Crystal  Symmetry  Theory  Result
Nb$_5$Ni  P4/mmm  PBEsol  volume of the unit cell (Z = 1) 98.21 Å³
Ta$_2$AlC MAX phase  P6$_3$/mmc  r2SCAN  volume of the unit cell 114.1 Å³; number of atoms in the cell 8; volume per atom 14.26 Å³
Ir$_2$In$_2$Ga  Immm  r2SCAN  volume of the unit cell 178.7 Å³; number of formula units Z 2
L12 TiAl3  Pm-3m  PBEsol  volume of the unit cell 61.61 Å³; number of formula units Z 1
PbSn$_2$Se$_3$  P-3m1  PET-MAD-S 1.6 (machine-learned potential)  volume of the unit cell (6 atoms) 169.2 Å³
EuZrO2S  P4/mmm  MACE-MPA-0 (machine-learned potential)  volume of the unit cell 90.08 Å³; number of formula units Z 1; volume per atom 18.02 Å³
Rh$_2$AgB  R3m  r2SCAN  volume of the unit cell (hexagonal axes, 12 atoms) 156.8 Å³
Sr$_2$NiTl$_2$O$_6$  I4/mmm  PBE+U  volume of the unit cell 334.8 Å³; number of atoms in the cell 22; volume per atom 15.22 Å³
Ag$_2$GeTeO$_6$  R3  r2SCAN+rVV10  volume of the unit cell (hexagonal axes) 381.0 Å³; number of atoms in the cell 30
η-Cu2In  P63/mmc  MACE-MPA-0 (machine-learned potential)  volume of the unit cell 93.29 Å³; number of formula units Z 2
TiVGe  P4/nmm  HSE06  volume of the unit cell 88.64 Å³; number of formula units Z 2; volume per atom 14.77 Å³
BiSbS$_3$  R3m  PBE+D3  volume of the unit cell (hexagonal axes) 378.5 Å³; number of formula units Z 3
erbium(III) chloride  C2/m  RPBE  volume of the unit cell 623.4 Å³; number of atoms in the cell 16; volume per atom 38.96 Å³
Sr$_2$BiSbO$_2$S$_3$  P1  HSE06  volume of the unit cell 201.9 Å³; number of atoms in the cell 9
MnIrPt  P4mm  r2SCAN  volume of the unit cell (12 atoms) 171.7 Å³
C$_{18}$H$_{12}$IN$_3$O$_3$  P-1  r2SCAN+D3(BJ)-ATM  volume of the unit cell (Z = 2) 781.3 Å³
cesium germanium trichloride  R3m  PBE  volume of the unit cell (hexagonal axes, 15 atoms) 501.3 Å³; volume per atom 33.42 Å³
InNiGe  F-43m  PET-OMat-S (machine-learned potential)  volume of the unit cell (12 atoms) 214.3 Å³
Cu2GeSe3  Cc  r2SCAN  volume of the unit cell 517.1 Å³; number of formula units Z 4
ordered Ba$_{0.5}$Sr$_{0.5}$Al$_4$  Cmmm  PBE  volume of the unit cell (20 atoms) 460.4 Å³; volume per atom 23.02 Å³
NiCuIn$_4$  P4/mmm  TM  volume of the unit cell (Z = 1) 117.5 Å³
GaAl$_3$O$_6$  R3  PBEsol  volume of the unit cell (hexagonal axes) 265.3 Å³; number of formula units Z 3
CaCu$_5$  P6/mmm  r2SCAN  volume of the unit cell 88.44 Å³; number of atoms in the cell 6
Ba$_2$LuAsO$_6$  Fm-3m  r2SCAN  volume of the unit cell (Z = 4) 539.7 Å³; volume per atom 13.49 Å³